Simulation summary

The Zr_Ca defect in CaCuIn₂ (Cmcm) (1 of 8 replaced) was studied in DFT-HSE06, where its substitutional energy equals 1.13 eV.

The Pb_Ir defect in B2 AlIr (1 of 16 replaced) was studied in DFT (LDA) (remark: doubtful: it includes the strain energy of another functional's geometry), where its substitutional energy equals 5.65 eV.

The Pt_Rh defect in a sheet of AlCl₆Rh (1 of 4 replaced) was studied in DFT-HSE06 (remark: doubtful: it includes the strain energy of another functional's geometry), where its substitutional energy equals 1.72 eV.

Within DFT-HSE06, the Be_Zn defect in orthorhombic GeN₂Zn (1 of 8 replaced) (remark: doubtful: it includes the strain energy of another functional's geometry) is found to have a substitutional energy of -1.18 eV.

Zn substituting for Ga (next to 1 As and 3 P) in In4Ga2P3As3 (Pm) (1 in 4) was studied in optB88-vdW (remark: doubtful: it includes the strain energy of another functional's geometry), where its substitutional energy equals 0.45 eV.

Within DFT (LDA), the Hf_Ca defect in CaMgSb (I4/mmm) (1 of 18 replaced) (remark: doubtful: it includes the strain energy of another functional's geometry) is found to have a substitutional energy of 1.78 eV.

The Ga_In defect (next to 3 As and 1 P) in CuPt-ordered AsIn₂P (R3m) (1 of 14 replaced) was studied in DFT-PBEsol, where its substitutional energy equals -0.29 eV.

Within AM05, Pd substituting for Cu in Co4NiCu (P-6) (1 in 6) (remark: doubtful: it includes the strain energy of another functional's geometry) is found to have a substitutional energy of -0.08 eV.

Within r2SCAN-L, the Bi_Cu defect in infinite-layer CuO₂Sr (P4/mmm) (1 of 8 replaced) (remark: doubtful: it includes the strain energy of another functional's geometry) is found to have a substitutional energy of 0.39 eV.

Within DFT-r2SCAN, Zr substituting for Ti (site 3 of 3) in MgTi5N6 (C2/m) (1 in 15) is found to have a substitutional energy of 0.49 eV.

Within MACE-MPA-0 (machine-learned potential), the Cr_Ge defect (site 1 of 2) in Ge (P4₃2₁2) (1 of 48 replaced) is found to have a substitutional energy of 2.11 eV.

Within MS1, the O_N defect in As₂Ga₃InN₂ (Cmm2) (1 of 8 replaced) (remark: doubtful: it includes the strain energy of another functional's geometry) is found to have a substitutional energy of -2.94 eV.

The Lu_Bi defect (3-fold site) in pilsenite (Bi₄Te₃) (1 of 16 replaced) was studied in MACE-MPA-0+D3(BJ) (machine-learned potential), where its substitutional energy equals -0.55 eV.

The Cd_Au defect in AuGe₂Zr (C2/m) (1 of 8 replaced) was studied in SevenNet-l3i5 (machine-learned potential), where its substitutional energy equals 0.34 eV.

Within DFT-HSE06, the Ca_Mg defect (site 3 of 3) in Mg₅Y₃ (Cmmm) (1 of 20 replaced) is found to have a substitutional energy of 0.90 eV.

Within DFT-PBEsol, the O_Cl defect in Br₂Cl₄Cs₂Sn (I4/mmm) (1 of 16 replaced) is found to have a substitutional energy of 1.81 eV.

O substituting for P (site 4 of 4) in Nb8As3P5 (Amm2) (1 in 10) was studied in r2SCAN+D3(BJ)-ATM, where its substitutional energy equals -0.22 eV.

Te substituting for Sb in famatinite Cu3SbS4 (I-42m) (1 in 4) was studied in DFT-HSE06, where its substitutional energy equals 1.85 eV.

The Pb_Ag defect in AgAlSe₂ (P-4m2) (1 of 8 replaced) was studied in DFT-HSE06 (remark: doubtful: it includes the strain energy of another functional's geometry), where its substitutional energy equals 1.97 eV.

The Zn_Au defect (12-fold site) in Au₆CaGe₂ (P4/mmm) (1 of 24 replaced) was studied in DFT-PBEsol, where its substitutional energy equals -0.45 eV.

The Te_Se defect in AsCd₄ISe₂ (I-42m) (1 of 8 replaced) was studied in PBEsol+D3(BJ) (remark: doubtful: it includes the strain energy of another functional's geometry), where its substitutional energy equals 0.41 eV.

The Ga_Ge defect in GePd₂ (I4/mmm) (1 of 8 replaced) was studied in DFT-PBEsol, where its substitutional energy equals -0.09 eV.

Ir substituting for V (4-fold site) in beta-V2O5 (P21/m) (1 in 8) was studied in HSE06+D3(BJ) (remark: doubtful: it includes the strain energy of another functional's geometry), where its substitutional energy equals 7.27 eV.

The In_Zn defect (next to 1 Se and 3 Te) in HgSeTe₃Zn₃ (Amm2) (1 of 12 replaced) was studied in DFT-r2SCAN, where its substitutional energy equals 0.94 eV.